According to r2SCAN+rVV10, BaSrAs2 (space group P-62m) has a rms displacement along one axis at 0 K (Ba) of 0.040 Å, a rms displacement along one axis at 0 K (Sr) of 0.044 Å and a rms displacement along one axis at 0 K (As) of 0.046 Å.